Calculated properties

r2SCAN predicts that Ca2ZnAs2 in Cmc21 has a S_vib at 50 K of 17.0 J/(mol K), a S_vib at 100 K of 59.0 J/(mol K), a S_vib at 200 K of 128.0 J/(mol K), a S_vib at 298 K of 174.0 J/(mol K), a S_vib at 600 K of 259.0 J/(mol K) and a S_vib at 1000 K of 322.0 J/(mol K).
r2SCAN, quasi-harmonic to first order, at constant pressure, with the electrons' part, if any gives Ta6Au3N2 in C2/m a C_p(300 K) from r2SCAN of 253 J/(mol K).
PBEsol+DMFT gives Zr6Cr3IrPt2 in Cmmm a γ_el of 40.93 mJ/(mol K²).
PBEsol+DMFT gives CoNi in Pmma (under 20 GPa pressure) a γ_el of 36.70 mJ/(mol K²).
r2SCAN predicts that Fe4CoGa in P4/mmm has an E_hull of 80 meV per atom, a cohesion energy of 4.45 eV atom⁻¹, a DOS at E_F of 0.54 per eV per atom, an unrenormalized Sommerfeld coefficient γ_0 of 7.62 mJ/(mol K²) and a density of 8.17 g/cm3.
PBEsol+DMFT gives HfMoGa in Imma a γ_el of 5.208 mJ/(mol K²).
a learned potential, harmonic, on a structure that the potential relaxed and DFT didn't gives YScO3 in R-3 a first phononic band gap edge ratio from a machine-learned interatomic potential (upper/lower, 1 when there is no gap) of 1, an E_ZP (ML potential) of 65.1 meV per atom and a vibrational entropy at 298 K by a learned potential of 89.5 J/(mol K).
In the lab, CsI (Pm-3m) shows a heat capacity of 51.87 J/(mol K) (298 K). r2SCAN+rVV10 gives CsCl-type CsI in Pm-3m an isochoric heat capacity C_V at T = 50 K of 40.6 J/(mol K), an isochoric heat capacity C_V at T = 100 K of 47.2 J/(mol K), an isochoric heat capacity C_V at T = 200 K of 49.2 J/(mol K), an isochoric heat capacity C_V at T = 298 K of 49.6 J/(mol K), an isochoric heat capacity C_V at T = 600 K of 49.8 J/(mol K) and an isochoric heat capacity C_V at T = 1000 K of 49.8 J/(mol K).
PBEsol+DMFT predicts that CaRh3GaGe in P-6m2 has a γ_el of 6.696 mJ/(mol K²).
PBEsol+DMFT gives IrMoO5 in Amm2 (at 2 GPa) a γ_el of 4.487 mJ/(mol K²).
r2SCAN+rVV10 gives amorphous Sb28Se52Te20 (remark: a learned potential made the glass) a vibrational entropy S_vib at 300 K of 5.59 k_B per atom and a ZPE of 20.5 meV per atom.
r2SCAN predicts that Sc8FeAl2 in C2/m has an E_hull of 84 meV per atom, a cohesion energy of 4.16 eV atom⁻¹, a DOS at E_F of 0.72 per eV per atom, an unrenormalized Sommerfeld coefficient γ_0 of 18.7 mJ/(mol K²) and a density of 3.31 g/cm3.
PBEsol+DMFT gives Nb2WSi6 in C222 a γ_el of 6.831 mJ/(mol K²).
r2SCAN predicts that Mg5Ag2In in I4/mcm has an E_hull of 49 meV per atom, a cohesion energy of 2.20 eV atom⁻¹, a DOS at E_F of 0.26 per eV per atom, an unrenormalized Sommerfeld coefficient γ_0 of 4.96 mJ/(mol K²) and a density of 4.47 g/cm3.
r2SCAN gives AuGeS in Pmn21 an E_hull of 69 meV per atom, a cohesion energy of 3.55 eV atom⁻¹, a DOS at E_F of 0.37 per eV per atom, an unrenormalized Sommerfeld coefficient γ_0 of 2.64 mJ/(mol K²), a density of 8.26 g/cm3 and a DFT+SOC formation energy of -0.141 eV atom⁻¹.
PBEsol gives CaMgTl2 in Fm-3m (remark: doubtful: the k-mesh, or the interpolation on it, may be too coarse) a mean coefficient of linear thermal expansion at T = 300 K of 23.89 ppm/K, a mode-averaged Grüneisen parameter at T = 300 K of 1.804, a heat capacity at 300 K under constant pressure of 100.96 J/(mol K) and a S_298.15 of 186.64 J/(mol K).
PBEsol+DMFT gives PtNi4Al5 in P4/m a γ_el of 10.33 mJ/(mol K²).
As measured, NiI2 (R-3m) has a heat capacity of 77.4 J/(mol K) (298.15 K). r2SCAN+U+rVV10 gives CdCl2-type NiI2 an isochoric heat capacity C_V at T = 50 K of 36.6 J/(mol K), an isochoric heat capacity C_V at T = 100 K of 60.0 J/(mol K), an isochoric heat capacity C_V at T = 200 K of 70.5 J/(mol K), an isochoric heat capacity C_V at T = 298 K of 72.9 J/(mol K), an isochoric heat capacity C_V at T = 600 K of 74.4 J/(mol K) and an isochoric heat capacity C_V at T = 1000 K of 74.7 J/(mol K).
PBEsol+DMFT predicts that the (110) surface of HfPtNiIn in F-43m (6.8 Å film) has a γ_el of 6.812 mJ/(mol K²).
r2SCAN gives BaPdSn3 in I4mm an E_hull of 0.0 meV per atom, a cohesion energy of 3.86 eV atom⁻¹, a DOS at E_F of 0.35 per eV per atom, an unrenormalized Sommerfeld coefficient γ_0 of 4.15 mJ/(mol K²), a density of 7.29 g/cm3 and a DFT+SOC formation energy of -0.673 eV atom⁻¹.
r2SCAN+rVV10 gives Y4SnTeSe2 in P2/m an E_hull of 26 meV per atom, a cohesion energy of 5.26 eV atom⁻¹, a DOS at E_F of 0.34 per eV per atom, an unrenormalized Sommerfeld coefficient γ_0 of 6.40 mJ/(mol K²), a density of 5.93 g/cm3 and a DFT+SOC formation energy of -1.664 eV atom⁻¹.
PBEsol+DMFT predicts that VNi2Si3 in P-4m2 has a γ_el of 13.848 mJ/(mol K²).
r2SCAN predicts that Mg6VH16 in Fm-3m has an E_hull of 88 meV per atom, a cohesion energy of 2.43 eV atom⁻¹, a DOS at E_F of 0.05 per eV per atom, an unrenormalized Sommerfeld coefficient γ_0 of 2.8 mJ/(mol K²) and a density of 1.73 g/cm3.
r2SCAN gives YPt7Si2 in I4/mmm an E_hull of 0.0 meV per atom, a cohesion energy of 6.24 eV atom⁻¹, a DOS at E_F of 0.27 per eV per atom, an unrenormalized Sommerfeld coefficient γ_0 of 6.3 mJ/(mol K²), a density of 15.52 g/cm3 and a DFT+SOC formation energy of -0.871 eV atom⁻¹.